Computed values

Compound  Symmetry  Functional  Result
CdPbTe₂  R-3m  PET-OMAD-S (machine-learned potential)  conventional cell volume (hexagonal axes) 359.4 Å³; number of formula units Z 3
IrZn8  I4/mmm  PET-MAD-S 1.6 (machine-learned potential)  cell volume V 250.5 Å³; number of atoms in the cell 18
Ba₂CaO₆Re  Fm-3m  DFT (r2SCAN)  volume of the conventional unit cell (40 atoms) 587.2 Å³
HfSe₄Zr  I4₁/a  DFT (PBE)  conventional cell volume 585.2 Å³; number of formula units Z 4
F₆FeLiNa₂  P-3m1  SevenNet-0 (machine-learned potential)  volume of the unit cell (10 atoms) 138.3 Å³
Sc2GeSiO7  Cm  DFT (PBEsol)  conventional cell volume (22 atoms) 262.8 Å³
GeP₄Rb₄Se₁₂  Pca2₁  PBE+D3  volume of the conventional unit cell (Z = 4) 2460 Å³; volume per atom 29.28 Å³
γ′-Co₃Ti  -  DFT (r2SCAN)  volume of the conventional unit cell (Z = 1) 46.16 Å³
GaN₈Sc₆Y  Pmm2  DFT (PBE)  volume of the unit cell (16 atoms) 188.3 Å³
Ag₆Cl₈Mg  Fm-3m  PET-OMat-S (machine-learned potential)  cell volume V 1389 Å³; number of formula units Z 4
AlPdTi  P6₃/mmc  r2SCAN+SOC  cell volume 91.25 Å³; number of formula units Z 2
RbTe2O6  Fd-3m  DFT (PBE)  unit cell volume 1168 Å³; number of formula units Z 8